Simulation summary

beta-silicon nitride (P6_3/m), silicon-site zinc (Zn(Si)), 1 in every 12 substituted by mBJ -> total spin moment m_s of the cell 2 μ_B, maximum site-projected spin moment 0.560 μ_B
magnesium silicide (Fm-3m), magnesium-site zirconium (Zr(Mg)), 1 in every 32 substituted by LAK -> total spin moment m_s of the cell 1.999 μ_B, maximum site-projected spin moment 0.697 μ_B
Sr3CaIrO6 (R-3c), oxygen-site fluorine (F(O)), 1 in every 24 substituted by r2SCAN -> total spin moment m_s of the cell 3 μ_B, maximum site-projected spin moment 0.511 μ_B
KTO (C2/m), tantalum-site zirconium (Zr(Ta)), 1 in every 6 substituted by r2SCAN -> total spin moment m_s of the cell 1 μ_B, maximum site-projected spin moment 0.515 μ_B
beta-gallium(II) selenide, selenium-site tantalum (Ta(Se)), 1 in every 16 substituted by rVV10 (remark: doubtful: the cell isn't fully relaxed) -> total spin moment m_s of the cell 1 μ_B, maximum site-projected spin moment 0.538 μ_B
KTlTe2 (I4/mcm), tellurium-site antimony (Sb(Te)), 1 in every 16 substituted by r2SCAN0 -> total spin moment m_s of the cell 1 μ_B, maximum site-projected spin moment 0.483 μ_B